DFT results

According to r2SCAN meta-GGA, WNi₉Ge₂ (P4/mmm) has a (ρλ)_max (worst transport axis) of 31.7 ×10⁻¹⁶ Ω m². According to r2SCAN meta-GGA, Sr₃Rh₄Al₁₂ (P6₃/mmc) has a Rh 4d orbital occupancy per atom of 8.5, an occupied Rh 4d band center relative to the Fermi level of -2.99 eV, an Al 3p orbital occupancy per atom of 2.2 and an occupied Al 3p band center relative to the Fermi level of -3.46 eV. At the HSE06 hybrid DFT level, Ba₂HfSe₄ (P2₁/m) (applied [100]–[010] shear of +3.38%) shows an average distance from each atom to its closest neighbor of 2.712 angstrom, a smallest first-neighbour distance of barium of 3.284 angstrom and a distance from Ba to its farthest first-shell neighbor of 3.955 angstrom. At the r2SCAN meta-GGA level, Ag₄TeSe₂ (P1) shows an enthalpy of formation of -0.08 eV atom⁻¹. According to r2SCAN+rVV10, C18H14Cl4N2O6 (P-1) has a N 2p orbital occupancy per atom of 3.4, a barycentre of the filled part of the N 2p band referenced to the valence band edge Ev of -6.64 eV, a Cl 3p orbital occupancy per atom of 5.0 and a barycentre of the filled part of the Cl 3p band referenced to the valence band edge Ev of -3.14 eV. According to r2SCAN+rVV10 with HSE06 band edges, monoclinic BiVO₄(110) with a tetragonal PtS(110) overlayer, coincidence cell 3 has a VBO (film − the substrate) of 2.12 eV and a CBO (film − the substrate) of 0.552 eV. According to r2SCAN+rVV10, CaLa2BiN (P4/mmm) has a density of states at the Fermi level of 0.64 per eV per atom. At the r2SCAN+rVV10 level, P42/nmc HfO2(001) on Fd-3m ZnGa2O4(100) shows a closest atomic contact across the interface of 1.81 angstrom. According to r2SCAN meta-GGA, the (211) face of K₂HgSnSe₄ (I-42m) has a surface energy γ of 0.34 J/m^2. According to HSE06 hybrid DFT, Hf₃Pt₅ (Pbam) has a volume of 17.4 Å3/atom. At the r2SCAN meta-GGA level, Sc3Pd2Zn (P4/mmm) (remark: without LO-TO splitting) shows a highest-frequency Γ mode without LO–TO splitting of 257 cm^-1. At the r2SCAN meta-GGA level, TbMgNi (Cmcm) shows a maximum phonon wavenumber of 234 cm^-1, an average phonon frequency of 136 cm^-1, a Debye temperature ΘD based on the mean phonon frequency ⟨ω⟩ of 261 K, a width of the widest forbidden frequency range between phonon bands of 0 cm^-1, a zero-point energy of 25.3 meV/atom and a constant-volume specific heat (Cv, 298 K) of 0.297 J/(g K).